[PET-OMat-S+D3(BJ) (machine-learned potential)] TeSe3O8 (Ama2), -2% uniaxial deformation along [010]: energy relative to the unstrained cell = 0.564 meV/atom, uniaxial stress, positive in tension = -0.587 GPa
[r²SCAN] PdAgC2 (R-3m): resistivity times mean free path, ρλ (in the basal plane) = 11.77 10⁻¹⁶ Ω m², resistivity times mean free path, ρλ (along c) = 16.26 10⁻¹⁶ Ω m²
[r²SCAN] Be3ZnSe4 (Amm2): energy of formation = -0.89 eV per atom
[PBEsol + SOC] L12 Pt3Zn (Pm-3m): plasma energy = 5.2 eV, root mean square Fermi speed = 0.35 ×10⁶ m/s, coupling weighted logarithmic mean phonon energy = 12 meV, coupling weighted root mean square phonon energy = 14 meV, lambda times mean square phonon energy = 110 meV², phonon energy below which half of lambda lies = 13 meV
[r2SCAN+U] CeNiNpO6 (P-31c): mean Bader charge (Ce) = 2.50 e, mean Bader charge (Ni) = 1.35 e, mean Bader charge (Np) = 2.82 e, mean Bader charge (O) = -1.11 e
[r²SCAN] Co2Pt2GeSi (P4mm): interband ε2 (3 eV) = 15, interband ε2 (5 eV) = 11
[r2SCAN+U] CoPtF6 (R-3): energy of formation = -1.89 eV per atom
[SevenNet-l3i5 (machine-learned potential)] YTiNi (Pnma) (remark: doubtful: it relaxed to a cell whose proportions differ from the given one's by over 8%): lowest optical phonon at the zone centre (negative if imaginary) = 63.84 cm⁻¹
[PET-MAD-S 1.6 (machine-learned potential)] HfZrGa2 (C2): bulk modulus = 114 GPa
[r2SCAN+rVV10] CrPS4 (chromium phosphorus tetrasulfide) (C2/m), 300 K: median speed (heat carriers along the worst direction) = 1.6 km/s, median lifetime (heat carriers along the worst direction) = 39 ps
[RPA, on RPBE's structures] CaNi3AgB (P6/mmm), (0001) surface (remark: relaxed again to a volume 8% larger than its try's): adsorption energy of CO in the RPA = -1.44 eV
[r2SCAN+U] NiCoPuO6 (P-31c): hole mass (in the ab plane) = 5.4 m_e, hole mass (along c) = 1.9 m_e